In7LaPt2 (space group I4/mmm) | r²SCAN | mean Bader basin volume (La): 22.8 Å³ | mean Bader basin volume (Pt): 25.9 Å³ | mean Bader basin volume (In): 23.3 Å³
Na2H2P2O6·6H2O (space group C2/c) | r2SCAN+rVV10 | mean on site force constant (Na): 64 N/m | mean on site force constant (H): 253 N/m | mean on site force constant (P): 925 N/m | mean on site force constant (O): 458 N/m
OSn2Sr2Y2 (space group I4/mmm) | r²SCAN | states at Fermi level with spin-orbit coupling: 0.06 per eV per atom
SnZn2 (space group Fm-3m) | PBEsol | lowest optical phonon at the zone centre (negative if imaginary): 110.5 cm⁻¹
Ag3Zn4 (space group P63/m), (0001) surface | r²SCAN | surface energy: 0.92 J/m2
film of WN(0001) (P-6m2) on Ga2O3(0001) (R-3c) | r2SCAN+rVV10 (remark: this method failed a lab check: work of separation) | work of separation: 2.77 J/m²
BrMn2O3 (space group Pnma) | r2SCAN+U | volume: 13.7 Å³/atom
Al5IrLaPt (space group Imm2) | r²SCAN | colour CIELAB (L*): 79 | colour CIELAB (a*): 0.00 | colour CIELAB (b*): 1 | colour CIELAB (C*): 1
CaB2HfO6 (space group R-3c) | r²SCAN | lowest optical phonon at the zone centre (negative if imaginary): 48.80 cm⁻¹ | mean electronic relative permittivity: 3.179 | long-wavelength refractive index (mean over directions): 1.783 | birefringence (extraordinary less ordinary index): -0.120
F6HfPd (space group Fm-3m) | r²SCAN | mean Bader charge (Pd): 1.45 e | mean Bader charge (Hf): 2.93 e | mean Bader charge (F): -0.73 e
In2Mg3Zn2 (space group C2/m) | r²SCAN | mean Bader basin volume (Mg): 8.0 Å³ | mean Bader basin volume (Zn): 26.0 Å³ | mean Bader basin volume (In): 34.8 Å³
Au3Lu3Sb4 (space group I-43d) | HSE06 | calculated band gap: 0.98 eV
B-tantalum(V) oxide, Sb substitutional on Ta (Sb_Ta), in the growth environment that most promotes this defect | r2SCAN with HSE06 band edges | formation energy with Fermi level at valence band top (charge -1): 3.99 eV | formation energy with Fermi level at valence band top (charge -2): 7.41 eV
Be2F6Mn (space group C2/c) | HSE06 | calculated band gap: 6.17 eV
Ge2MgO5 (space group P-1) | r²SCAN | mean linear thermal expansion (1000 K): 10.4 ppm/K
boron bismuthide (space group R-3m) | r2SCAN+rVV10 | calculated band gap: 0.00 eV
rock-salt ZrS (space group Fm-3m) | r2SCAN+rVV10 | calculated band gap: 0.00 eV; vs measured: band gap 0 eV (NaCl type, a metal, no gap)
Ge2IrY (space group Immm), neutral Ir vacancy defect (Vac_Ir), Ir-rich conditions | r²SCAN | unrelaxed formation energy: 2.74 eV | change of net moment: 0.0 μB
Cu4MgMnZn2 (space group P4/mmm) | vdW-DF2 | net magnetic moment: 0.00 μB/atom
AlPd (100) (space group P2_13) | r²SCAN | surface energy: 1.52 J/m2
Al4Co5Re (space group P4/mmm) | r²SCAN | volume: 11.6 Å³/atom
Sb5Sc8Sn (space group I-4) | r2SCAN+rVV10 | shear modulus: 41 GPa | Young's modulus: 104 GPa
NbPdS2 (space group P-6m2) | PBEsol | elastic constant C13: 81.99 GPa | elastic constant C33: 468.9 GPa | elastic constant C44: 25.03 GPa | Drude plasma energy (mean over directions): 3.325 eV | Drude plasma energy (in the basal plane): 3.517 eV | Drude plasma energy (along c): 2.903 eV
BaO5PuRb2 (space group Immm) | r²SCAN | hole mass (along b): 6.4 m_e | hole mass (along a): 15 m_e